DFT results

## ZnNb3C in Cmcm
r2SCAN results
mean interband ε″ (800–2500 nm): 32

## TiZr2Pb3O9 in P3m1
r2SCAN results
average volume per atom: 13.9 Å3/atom